{"compound": "Au₂Cu₂Sn", "space_group": "I4mm", "method": "vdW-DF-cx", "remark": "doubtful: it relaxed to a cell whose proportions differ from the given one's by over 8%", "unit-cell volume (10 atoms) [Å³]": 165.0}
{"compound": "GaAlP2", "space_group": "P-4m2", "method": "PET-MAD-S 1.6 (machine-learned potential)", "unit-cell volume [Å³]": 81.56, "number of formula units Z": 1}
{"compound": "α-aluminium hydride", "method": "PET-OMAD-S (machine-learned potential)", "unit-cell volume (hexagonal axes, Z = 6) [Å³]": 192.8}
{"compound": "Fe₃InSn₂", "space_group": "P6/mmm", "method": "WC", "remark": "not the ground state", "unit-cell volume (Z = 1) [Å³]": 103.6, "volume per atom [Å³]": 17.26}
{"compound": "4H-tin(IV) sulfide", "method": "r²SCAN+D3(BJ)", "unit-cell volume [Å³]": 137.9, "number of formula units Z": 2}
{"compound": "Ni₂Au₃CuSn₆", "space_group": "P-31m", "method": "DFT-r2SCAN", "unit-cell volume (12 atoms) [Å³]": 238.4}
{"compound": "LaRuCoB₂", "space_group": "I-4m2", "method": "DFT (LDA)", "unit-cell volume [Å³]": 138.9, "number of atoms in the cell": 10}
{"compound": "MoSiC2", "space_group": "P63mc", "method": "DFT-PBE", "unit-cell volume (8 atoms) [Å³]": 93.89}
{"compound": "zinc-blende Si₀.₅Ge₀.₅", "space_group": "F-43m", "method": "DFT-r2SCAN", "unit-cell volume [Å³]": 170.6, "number of atoms in the cell": 8, "volume per atom [Å³]": 21.32}
{"compound": "ErTiSi", "space_group": "P4/nmm", "method": "DFT-r2SCAN", "remark": "doubtful", "unit-cell volume (Z = 2) [Å³]": 123.9, "volume per atom [Å³]": 20.64}
{"compound": "TiTaC", "space_group": "P3m1", "method": "DFT-r2SCAN", "unit-cell volume [Å³]": 40.23, "number of atoms in the cell": 3}
{"compound": "ordered Sn₀.₈Si₀.₂S₀.₈Se₁.₂", "space_group": "P3m1", "method": "HSE06+D3", "unit-cell volume [Å³]": 364.0, "number of atoms in the cell": 15}
{"compound": "Mn₂NiPt", "space_group": "Pmmm", "method": "DFT-r2SCAN", "unit-cell volume [Å³]": 53.44, "number of formula units Z": 1}
{"compound": "lithium cesium molybdate (CsLiMoO₄)", "space_group": "F-43m", "method": "DFT-r2SCAN", "unit-cell volume (28 atoms) [Å³]": 595.8}
{"compound": "Cs₃KAu₂AsP", "space_group": "Pm", "method": "DFT-PBEsol", "unit-cell volume [Å³]": 263.4, "number of formula units Z": 1}
{"compound": "hexagonal SrNiO3", "space_group": "P63/mmc", "method": "r²SCAN+rVV10", "unit-cell volume [Å³]": 116.8, "number of formula units Z": 2}
{"compound": "CuZn₂GaTe₄", "space_group": "I-42m", "method": "HSE06+D3", "unit-cell volume (16 atoms) [Å³]": 430.2}
{"compound": "RbIF₆", "space_group": "R-3m", "method": "TM", "unit-cell volume (hexagonal axes) [Å³]": 400.8, "number of formula units Z": 3, "volume per atom [Å³]": 16.70}
{"compound": "HfSiC₂", "space_group": "P6₃mc", "method": "SCAN", "unit-cell volume (Z = 2) [Å³]": 103.7, "volume per atom [Å³]": 12.97}
{"compound": "Y5C18P4", "space_group": "P-3m1", "method": "r²SCAN+rVV10", "unit-cell volume (Z = 1) [Å³]": 364.8, "volume per atom [Å³]": 13.51}
{"compound": "ordered Ba₀.₅Sr₀.₅WO₄", "space_group": "I-4", "method": "DFT-HSE06", "unit-cell volume (24 atoms) [Å³]": 382.0}
{"compound": "1T-platinum ditelluride", "method": "PBE+D3(BJ)", "unit-cell volume (3 atoms) [Å³]": 72.21, "volume per atom [Å³]": 24.07}
{"compound": "HgZnS₂", "space_group": "Cm", "method": "MACE-MPA-0+D3(BJ) (machine-learned potential)", "unit-cell volume [Å³]": 540.3, "number of formula units Z": 6}
{"compound": "InGa₂Al₂As₅", "space_group": "I-4m2", "method": "DFT-PBEsol", "unit-cell volume [Å³]": 475.6, "number of formula units Z": 2}